Calculated properties

crystal	symmetry	method	calculated smallest direct band-gap energy E_g,dir [eV]	calculated fundamental gap including spin–orbit effects [eV]	calculated minimum direct band gap with spin-orbit coupling [eV]
K2TlLaF8	#10	DFT-HSE06	5.05	5.03	5.03